DFT results

Q: What does DD-RSH-CAM give for orthorhombic Ge$_{2}$N$_{2}$O in Cmc2$_{1}$, orthorhombic?
A: The theoretical energy band gap is 5.75 eV.

Task: estimate the PBEsol result for tetragonal Ga$_{2}$Te$_{3}$ in I4$_{1}$md, tetragonal.
Answer: theoretical energy band gap 0.87 eV
Experimentally, Ga2Te3 (sphalerite, F-43m) has a band gap of 1.35 eV (298 K).